First-principles data

compound	symmetry	theory	remark	result
Hf7ZrO4	Cm	r2SCAN	-	unit-cell volume (24 atoms) 367.6 Å³; volume per atom 15.32 Å³
cubic perovskite ScRh3B	-	r2SCAN	-	unit cell volume 68.55 Å³; number of atoms in the cell 5
trigonal InAlN2	P3m1, no. 156	PBE	-	unit cell volume 53.50 Å³; number of formula units Z 1
tetragonal Li2Hg2In	P4/mbm, no. 127	r2SCAN	-	volume of the unit cell 199.9 Å³; number of atoms in the cell 10
SrThV2O8	P21/c	r2SCAN+U	-	cell volume (Z = 4) 637.9 Å³; volume per atom 13.29 Å³
orthorhombic CoFeS2	Pccm, no. 49	r2SCAN+rVV10	-	unit cell volume 140.6 Å³; number of atoms in the cell 8; volume per atom 17.58 Å³
Cs2RbAcBr6	P21/c	r2SCAN+rVV10	-	conventional cell volume (Z = 2) 872.4 Å³; volume per atom 43.62 Å³
orthorhombic Sr3Mg5Zn6	Immm, no. 71	r2SCAN	-	unit cell volume 664.7 Å³; number of formula units Z 2
tetragonal RbCd2AsSe	I-4m2, no. 119	MACE-MPA-0 (machine-learned potential)	-	unit cell volume (10 atoms) 353.7 Å³; volume per atom 35.37 Å³
hexagonal Cr3Mn3Ge2	P-6m2, no. 187	MACE-MPA-0 (machine-learned potential)	-	unit cell volume 97.11 Å³; number of atoms in the cell 8
FeB-type ZrSi	-	PBEsol	-	volume of the unit cell (8 atoms) 138.3 Å³; volume per atom 17.28 Å³
Sr2Pt3ZnGe4	P-4m2	HSE12	-	unit cell volume (10 atoms) 196.7 Å³
tetragonal Ta12Os3Ru	I4/mmm, no. 139	PBEsol	-	cell volume V (Z = 2) 531.8 Å³
orthorhombic LiMgAlP2	Pna21, no. 33	r2SCAN	-	cell volume (20 atoms) 376.8 Å³; volume per atom 18.84 Å³
monoclinic Cu16Al16TeSe16S15	C2, no. 5	r2SCANh	-	volume of the unit cell (128 atoms) 2583 Å³; volume per atom 20.18 Å³
monoclinic BeAl2SiN4	Pc, no. 7	r2SCAN	-	unit-cell volume 149.6 Å³; number of formula units Z 2
hcp Ru	P63/mmc	r2SCAN+rVV10	-	unit cell volume 26.78 Å³; number of atoms in the cell 2
cubic BaSrFeTaO6	F-43m, no. 216	PBEsol	not the ground state	cell volume 512.4 Å³; number of atoms in the cell 40
monoclinic ZnSnSbP	Cc, no. 9	MACE-MPA-0+D3(BJ) (machine-learned potential)	-	unit-cell volume 419.9 Å³; number of atoms in the cell 16; volume per atom 26.24 Å³
CsKSF6	P312	r2SCAN	-	unit-cell volume (9 atoms) 193.1 Å³
cubic ScCu4Zn	F-43m, no. 216	PET-OMat-S (machine-learned potential)	-	volume of the unit cell (Z = 4) 332.3 Å³; volume per atom 13.85 Å³
orthorhombic CoNiGeSi	Pmc21, no. 26	MACE-MPA-0 (machine-learned potential)	-	unit-cell volume (Z = 2) 101.3 Å³
monoclinic CdMnS2	Cm, no. 8	PBEsol	-	unit cell volume (Z = 2) 178.4 Å³
orthorhombic Ca2Sc2O5	Pnma, no. 62	r2SCAN	-	cell volume (Z = 4) 488.2 Å³